{"formula": "Zn2IrHf", "sg": "Fm-3m, cubic", "xc": "DFT-r2SCAN", "formation energy [eV per atom]": -0.44}
{"formula": "tetragonal double perovskite AuAgCs2Cl6", "xc": "r2SCAN+D3(BJ)", "remark": "doubtful: it includes the strain energy of another functional's geometry", "formation energy [eV per atom]": -1.33}
{"formula": "Cd2Sn4Te5S", "sg": "Cmmm, orthorhombic", "xc": "DFT-r2SCAN", "formation energy [eV per atom]": -0.32}
{"formula": "ordered HgS0.25Se0.75", "sg": "C2/m, monoclinic", "xc": "DFT-PBEsol", "formation energy [eV per atom]": -0.09}
{"formula": "InSbO4", "sg": "I41/amd", "xc": "DFT-r2SCAN", "formation energy [eV per atom]": -1.46}
{"formula": "Co2NdB2", "sg": "I4/mmm, tetragonal", "xc": "DFT-r2SCAN", "formation energy [eV per atom]": -0.46}
{"formula": "In6Ag2AuPd", "sg": "P2, monoclinic", "xc": "SCAN+rVV10", "remark": "doubtful: it includes the strain energy of another functional's geometry", "formation energy [eV per atom]": -0.13}
{"formula": "Al5GaInP7", "sg": "R3m, rhombohedral", "xc": "DFT (LDA)", "remark": "doubtful: it includes the strain energy of another functional's geometry", "formation energy [eV per atom]": -0.51}
{"formula": "InAl2P2Bi", "sg": "P3m1, trigonal", "xc": "DFT-PBEsol", "formation energy [eV per atom]": -0.15}
{"formula": "Nb4P3N", "sg": "Pmm2, orthorhombic", "xc": "r2SCAN+rVV10", "formation energy [eV per atom]": -1.02}
{"formula": "Y4AuTe", "sg": "Pnma", "xc": "DFT-r2SCAN", "formation energy [eV per atom]": -0.84}
{"formula": "InCdCrF6", "sg": "P312, trigonal", "xc": "DFT-PBEsol", "formation energy [eV per atom]": -2.23}
{"formula": "Ba4As2I", "sg": "R-3m, rhombohedral", "xc": "r2SCAN+rVV10", "formation energy [eV per atom]": -1.46}
{"formula": "Ti4BaS8", "sg": "R-3m, rhombohedral", "xc": "DFT-HSE06", "formation energy [eV per atom]": -1.69}
{"formula": "InB4P3As2", "sg": "R3m", "xc": "r2SCAN+rVV10", "formation energy [eV per atom]": -0.09}
{"formula": "FrNaH2", "sg": "P4/nmm", "xc": "DFT-r2SCAN", "formation energy [eV per atom]": -0.23}
{"formula": "SnY", "sg": "Cmcm, orthorhombic", "xc": "DFT-r2SCAN", "formation energy [eV per atom]": -0.82}
{"formula": "GdMgCuAs2", "sg": "P3m1", "xc": "DFT-r2SCAN", "formation energy [eV per atom]": -0.96}
{"formula": "W3V8Ti", "sg": "P3m1, trigonal", "xc": "DFT-r2SCAN", "formation energy [eV per atom]": -0.04}
{"formula": "PrHIBr", "sg": "P-3m1", "xc": "r2SCAN+rVV10", "formation energy [eV per atom]": -1.60}
{"formula": "Ni8N", "sg": "Fm-3m, cubic", "case": "in the ferromagnetic phase", "xc": "DFT-PBEsol", "formation energy [eV per atom]": 0.01}
{"formula": "Co2FePb", "sg": "Fm-3m", "xc": "AM05", "formation energy [eV per atom]": 0.34}
{"formula": "bixbyite dysprosia", "xc": "revTPSS", "formation energy [eV per atom]": -3.60, "measured": "formation enthalpy = -1863.1 kJ/mol (298 K)"}
{"formula": "Ir2HfBa3O9", "sg": "P63/mmc, hexagonal", "xc": "DFT-r2SCAN", "formation energy [eV per atom]": -2.46}